Simulation summary

monoclinic BiIBr₂ (space group #12) / r2SCAN+D4 / formation energy -0.68 eV/atom
brucite (MgH₂O₂), two-dimensional crystal, 1 monolayer / PET-MAD-S 1.6+D3(BJ) (machine-learned potential) / cleavage energy 0.63 J/m2
CdAs (space group P42/mnm), gap: HSE06, wavelength: 589, thickness: 500 / r2SCAN+rVV10 / computed Kane energy of the transition across the least direct gap 3.49 eV
tetragonal AlBP₂ (space group #115), biaxially strained by -2.25% in the (110) plane, cell otherwise fixed / PBE0@PBE / computed smallest direct gap 1.857 eV
tetragonal HfTi₂N₃ (space group #139) / PET-OMat-S (machine-learned potential) / volume 10.4 Å³/atom
trigonal NiCuGa (space group #156) / GGA-PBEsol / lowest optical phonon at the zone centre (negative if imaginary) 106.4 cm⁻¹ / resistivity from phonons at 300 K (in the basal plane) 9.941 μΩ cm / resistivity from phonons at 300 K (along c) 7.864 μΩ cm / electron-phonon coupling constant λ 0.261 / electrons' mean free path at 300 K 10.13 nm
rhombohedral LiTaN₂ (space group #166) / HSE / computed least direct gap 2.94 eV
paraelectric barium aluminate / r²SCAN / electronic permittivity by r2SCAN 2.85